TaW2Ti (space group Pmmm) / PET-OMAD-S (machine-learned potential) / unit cell volume (4 atoms): 64.22 Å³
α-VO(SO4) (space group P4/n) / r²SCAN+rVV10 / volume of the unit cell: 149.7 Å³ / number of formula units Z: 2
TiMo₃ (space group Cmmm) / DFT (PBEsol) / volume of the unit cell (Z = 2): 123.0 Å³
CdNi₂Si₂ (space group I4/mmm) / TM / unit cell volume: 140.5 Å³ / number of atoms in the cell: 10
NiPdSi₄ (space group P4/mmm) / DFT (r2SCAN) / unit-cell volume: 86.78 Å³ / number of atoms in the cell: 6
MgZr3N4 (space group Pm-3m) / hybrid DFT (HSE06) / unit-cell volume (8 atoms): 92.25 Å³
β-Bi₂Mo₂O₉ / r²SCAN+D3 (remark: D3 may have made this false) / cell volume: 1516 Å³ / number of formula units Z: 8
TaVNi (space group Amm2) / DFT (r2SCAN) / unit cell volume (Z = 8): 329.8 Å³
Zr₄RhCo (space group I422) / PET-OMat-S (machine-learned potential) / unit-cell volume (12 atoms): 231.4 Å³ / volume per atom: 19.28 Å³
CsCl-type TlBr (space group Pm-3m) / AM05 / unit cell volume: 62.52 Å³ / number of atoms in the cell: 2
LiNpBr6 (space group R-3) / r²SCAN+rVV10 / volume of the conventional unit cell (hexagonal axes): 719.0 Å³ / number of atoms in the cell: 24
Ca₃Zn₃In (space group C2/m) / DFT (r2SCAN) / conventional cell volume (Z = 4): 711.2 Å³ / volume per atom: 25.40 Å³
PbSnSSe (space group Cm) / SevenNet-0 (machine-learned potential) / volume of the unit cell: 220.8 Å³ / number of atoms in the cell: 8 / volume per atom: 27.61 Å³
InGa₃Tl₄Se₈ (space group P3m1) / rev-vdW-DF2 / unit cell volume: 457.5 Å³ / number of formula units Z: 1 / volume per atom: 28.59 Å³
Ru₂HfSi (space group P4/mmm) / DFT (r2SCAN) / unit cell volume: 57.97 Å³ / number of atoms in the cell: 4 / volume per atom: 14.49 Å³
La4GePTe2 (space group Cmmm) / DFT (PBEsol) / unit cell volume (Z = 2): 486.2 Å³
Hf₂MoPd (space group Fm-3m) / DFT (r2SCAN) / cell volume V (Z = 4): 285.5 Å³
K2Ta5O9 (space group P4/mmm) / DFT (r2SCAN) / unit cell volume: 205.0 Å³ / number of atoms in the cell: 16 / volume per atom: 12.81 Å³
CuCrO2 (space group R-3m) / rigid-ion Morse (force field) (remark: not the ground state) / conventional cell volume (hexagonal axes, 12 atoms): 134.7 Å³
Zn₂InP₂ (space group I4/mmm) / PET-OMAD-S (machine-learned potential) / unit cell volume: 182.0 Å³ / number of formula units Z: 2
Hf₂AuB₃ (space group Cmcm) / DFT (r2SCAN) / unit cell volume: 286.3 Å³ / number of formula units Z: 4
Fe₂Ni (space group Pnma) / PET-OMat-S (machine-learned potential) / conventional cell volume: 137.3 Å³ / number of formula units Z: 4 / volume per atom: 11.44 Å³
zinc metasilicate (space group Cmcm) / DFT (r2SCAN) / unit-cell volume (Z = 4): 167.6 Å³
tantalum(V) oxide (space group Pnma) / DFT (PBEsol) / conventional cell volume: 390.5 Å³ / number of formula units Z: 4 / volume per atom: 13.95 Å³